Au interstitial migration in ZrO2 (monoclinic, charge state +3) was studied in RPA+ on HSE06's orbitals (remark: this method missed its lab check), where its E_m in the (1 0 0) plane equals 3.84 eV.
Within DFT-r2SCAN, the 119Sn Mössbauer spectrum of Y2CoSn6 in #65 is found to have a mean isomer shift δ with respect to CaSnO3 or SnO2 of 2.03 mm/s.
Within DFT-r2SCAN, Zr2Ta2Rh in #139 is found to have a L* value of 80, a color coordinate a* of 2, a yellowness (b*) of 1 and a C*_ab of 2.
Ba4CoFeN4 in #8 was studied in DFT-HSE06 (remark: the magnetic order is undecided), where its maximum local moment m_max equals 2.91 μ_B, its volume magnetization μ_0M equals 0.00 T and its energy advantage of parallel spin alignment over the best alternative arrangement equals -276 meV per magnetic atom.
LiTlCo2F8 in #65 was studied in r²SCAN+U, where its convex hull distance ΔE_hull equals 41 meV/atom, its D_calc equals 5.35 g cm⁻³ and its E_form (SOC) equals -2.350 eV per atom.
Within r²SCAN+U, PtVO4 in #109 (temperature: 300, grain: 50) is found to have a four-phonon contribution to the total scattering rate of heat-carrying phonons at 300 K (BTE, r2SCAN+U) of 3.8 %, a mean free path at which the normalized cumulative κ_ph reaches 0.5 at 300 K in r²SCAN+U BTE calculations of 97.1 nm and a fraction of bulk lattice thermal conductivity retained at a grain size of 50 nm (300 K, r2SCAN+U) of 37 %.
Ba2ZnSbP in #11 was studied in r²SCAN and r²SCAN+rVV10, where its maximum polar LO phonon wavenumber equals 370 cm⁻¹.
Ti6GaC4 in #63 was studied in DFT-r2SCAN, where its shear modulus equals 142 GPa, its Young modulus equals 344 GPa, its Poisson's ratio (μ) equals 0.21, its D_calc equals 5.11 g cm⁻³, its bulk modulus equals 197 GPa and its A^U equals 0.13.
Within DFT-r2SCAN, V5W4Ru in #123 is found to have a d_NN(V–Ru) of 2.63 Å and a d_NN(V–W) of 2.64 Å.
Within r²SCAN+rVV10, the (2 0 1) surface of Sc4SbTe4 in #12 is found to have a work function of 4.2 eV.
Within r²SCAN + SOC, valence-band holes in paralstonite BaCa(CO3)2 is found to have a maximum PF/τ at 300 K of 13 ×10¹⁰ W/(m K² s), a maximum PF/τ at 600 K of 19 ×10¹⁰ W/(m K² s) and a maximum PF/τ at 900 K of 18 ×10¹⁰ W/(m K² s).
Within r²SCAN+rVV10, La2Al2Se in R-3m is found to have a La-site V_zz of 1.87 ×10²¹ V/m², an EFG asymmetry (La) of 0.00, a magnitude of C_Q(La) of 9.29 MHz, a highest La NQR frequency of 1.99 MHz, an Al-site V_zz of 0.23 ×10²¹ V/m² and an EFG asymmetry (Al) of 0.00.
C20H15BrN2OS in #2 was studied in r²SCAN+rVV10, where its d_NN(H–N) equals 1.03 Å, its d_NN(C–H) equals 1.08 Å, its d_NN(C–O) equals 1.22 Å, its d_NN(C–N) equals 1.35 Å, its C–C nearest-neighbor distance equals 1.39 Å and its d_NN(C–S) equals 1.67 Å.
Within PBE0, Si incorporated on the Al sublattice complexed with C incorporated on the N sublattice in AlN is found to have a (2+/1+) level relative to the valence band maximum of 0.42 eV and a (1+/0) level relative to the valence band maximum of 1.31 eV.
PdPtAu2 in #160 was studied in DFT-HSE06, where its computed E_gap equals 0.0 eV.
Ba2YCr3O7 in #47 was studied in DFT-HSE06, where its magnitude of the largest Cr magnetic moment within atomic spheres equals 2.84 μ_B.
Ni2RhAl5 in Imm2 was studied in BEEF-vdW, where its ΔH_f equals -0.5 eV per atom.
Within DFT-r2SCAN, MnPdGe in #189 is found to have a shear modulus of 36 GPa and a Young modulus of 98 GPa.
Within r²SCAN+rVV10, SrPb2F6 in #71 is found to have a volume per atom of 17 Å3/atom.
Within r²SCAN+U, MnVSbO6 in #60 (at a temperature of 600 K) is found to have a median heat-carrier speed in the least thermally conductive direction of 3.1 km/s and a median τ_ph (heat carriers, lowest-κ direction) of 11 ps.
TiRu2Al3 in P4/mmm was studied in OFR2, where its volume per atom equals 14 Å3/atom.
Within MS1, BaSBr in #71 is found to have a ΔH_f of -2.0 eV per atom.
Co2CrO5 in #15 was studied in r²SCAN+U, where its CBM effective mass equals 2.70 m_e.
Within DFT-r2SCAN, double perovskite Ba2InNbO6 is found to have a highest lattice vibrational frequency of 797 cm⁻¹, a centroid of the phonon DOS of 289 cm⁻¹, a θ_D (from mean phonon frequency) of 555 K, a width of the widest forbidden frequency range between phonon bands of 116 cm⁻¹, an energy of zero-point lattice vibrations of 53.8 meV/atom and a c_v at 298 K of 0.356 J/(g K).
Ru5RhGa6 in #71 was studied in DFT-r2SCAN, where its magnetization M equals 0.0 μB per atom.
Within DFT-r2SCAN, Sr2NiSi3 in #69 is found to have a ΔH_f of -0.6 eV per atom.
Within DFT-r2SCAN, Y3Zr3IrTe2 in #189 is found to have an Y-4d N(E_F) per eV per Y atom of 0.72, a Zr-4d N(E_F) per eV per Zr atom of 1.23, an Ir-5d N(E_F) per eV per Ir atom of 0.36, a Te-5s N(E_F) per eV per Te atom of 0.004 and a Te-5p N(E_F) per eV per Te atom of 0.060.
Within DFT-r2SCAN, amorphous Hf0.74Al0.26OxNy (N/(N+O) = 0.34) (remark: a learned potential made the glass) is found to have a static relative permittivity ε_r of 21.996.
Within DFT-r2SCAN, MgVCoRu in #216 is found to have an interband contribution to ε_2 at 0.5 eV of 57, an interband contribution to ε_2 at 0.75 eV of 44, an interband contribution to ε_2 at 1 eV of 39, an interband contribution to ε_2 at 1.25 eV of 38, an interband contribution to ε_2 at 1.5 eV of 39 and an interband contribution to ε_2 at 2 eV of 46.
Within DFT-r2SCAN, the (0 1 0) surface of ordered Mg0.5Zn0.5As2 in #22 is found to have a surface ionization potential (IP) of 4.7 eV.
Cu2FeSn3S8 in R-3m (at 300 K) was studied in DFT-r2SCAN, where its κ_L ∥ a (within one 100 nm grain) equals 2.4 W/m·K, its intragrain lattice thermal conductivity along b for a grain size of 100 nm equals 2.4 W/m·K and its grain-interior phonon thermal conductivity parallel to c at 100 nm grain size equals 1.5 W/m·K.
KAgHfCl6 in #163 was studied in r²SCAN+rVV10, where its energy separation between the two highest valence bands equals 0.00 eV.